PdP2O7 (space group No. 14), calculated at 300 K; r²SCAN; frequency below which heat is carried in 100 nm grains (50%): 75 cm-1; frequency below which heat is carried in 100 nm grains (90%): 216 cm-1
KAg2NpCl8 (space group P-1), 237Np Mössbauer spectrum; r²SCAN; isomer shift against NpAl2 (Np): -5 mm/s